Calculated properties

At the r2SCAN level, Zr5N6 (space group #63) shows a unit cell volume (44 atoms) of 539.4 Å³.

At the r2SCAN level, Nb3VC2 (space group P3m1) shows a cell volume of 80.02 Å³ and a number of formula units Z of 1.